Calculated properties

| compound | symmetry | functional | remark | result |
|---|---|---|---|---|
| titania | P6_3/mmc | r2SCAN | - | unit cell volume (Z = 4) 292.2 Å³ |
| Fe2Te | P-3m1 | r2SCAN+rVV10 | doubtful | unit cell volume (6 atoms) 114.3 Å³; volume per atom 19.05 Å³ |
| divanadium carbide | Pbcn | r2SCAN | - | unit cell volume (12 atoms) 129.5 Å³; volume per atom 10.79 Å³ |
| ZnGa3 | I4/mmm | SevenNet-0 (machine-learned potential) | - | unit cell volume 144.5 Å³; number of formula units Z 2 |
| WRu2Ag | Ama2 | HSE06 | - | unit cell volume (Z = 4) 232.6 Å³; volume per atom 14.54 Å³ |
| AlB2N3 | P-4m2 | PET-OMAD-S (machine-learned potential) | - | unit cell volume (12 atoms) 87.05 Å³; volume per atom 7.254 Å³ |
| CuZn3O4 | Pc | r2SCAN+U+rVV10 | - | unit cell volume (Z = 2) 185.8 Å³ |
| K2Cd2OSe2 | C2/m | r2SCAN | - | unit cell volume 355.5 Å³; number of formula units Z 2 |
| BaSrCa2O4 | P4/mmm | SevenNet-0 (machine-learned potential) | - | unit cell volume 139.4 Å³; number of formula units Z 1 |
| HfGaAl | Cmmm | r2SCAN | - | unit cell volume 206.4 Å³; number of formula units Z 4 |
| Ti5Mo2 | I4/mmm | r2SCAN | - | unit cell volume 234.0 Å³; number of formula units Z 2; volume per atom 16.72 Å³ |
| CuGaSnSe4 | I-4 | r2SCAN | - | unit cell volume (14 atoms) 352.0 Å³ |
| IrPdNi2Si2 | P4mm | LDA | - | unit cell volume 72.23 Å³; number of formula units Z 1 |
| NbWCoCu | Pmm2 | LDA | - | unit cell volume 52.77 Å³; number of formula units Z 1 |
| Ni7Zn3 | C2/m | SevenNet-0 (machine-learned potential) | - | unit cell volume (Z = 2) 229.9 Å³; volume per atom 11.50 Å³ |
| Ca2IrZn6 | P-3m1 | SOGGA | - | unit cell volume 155.3 Å³; number of formula units Z 1 |
| NiCuAl3 | I4mm | PBEsol | - | unit cell volume (10 atoms) 132.0 Å³ |
| Hf4CoCu3 | Pmm2 | PET-OMat-S (machine-learned potential) | - | unit cell volume 134.4 Å³; number of formula units Z 1; volume per atom 16.80 Å³ |
| Ga4Al2N5P | P3m1 | r2SCAN | - | unit cell volume (12 atoms) 148.8 Å³; volume per atom 12.40 Å³ |
| CuIn2 | P4/mmm | AM05 | - | unit cell volume (3 atoms) 62.32 Å³ |
| CaSnCd2O4 | Pmm2 | MACE-MPA-0 (machine-learned potential) | - | unit cell volume 155.0 Å³; number of formula units Z 1 |
| CaIn2SnBi2 | Pmc2_1 | PET-MAD-S 1.6 (machine-learned potential) | doubtful: it relaxed to a cell whose proportions differ from the given one's by over 8% | unit cell volume 365.8 Å³; number of atoms in the cell 12 |
| Rb2ZnF6 | Fm-3m | MS-PBEl | - | unit cell volume (Z = 4) 682.3 Å³; volume per atom 18.95 Å³ |
| La3YBi3Sb | Amm2 | r2SCAN | - | unit cell volume (16 atoms) 562.3 Å³; volume per atom 35.14 Å³ |